We ran r2SCAN on Y₄GeSiC [Cmcm, orthorhombic] and found that its sunlight absorbed by an opaque piece is 55 %, its daylight through a 10 nm film is 28 %, its width of hyperbolic range is 0.00 eV and its mean interband ε2 from 800 to 2500 nm is 18.
We ran r2SCAN on SnMgBa [P4/nmm, tetragonal] and found that its sunlight absorbed by an opaque piece is 55 %, its daylight through a 10 nm film is 21 %, its width of hyperbolic range is 0.00 eV and its mean interband ε2 from 800 to 2500 nm is 5.3.